- rhombohedral GaAlO₃ (R-3), ion: Cu, by: interstitial, directions: 1: r²SCAN (on a learned potential's structures, which DFT didn't relax again where its forces were small, with any size correction from that potential's own relaxations) Cu interstitial migration energy Em 1.84 eV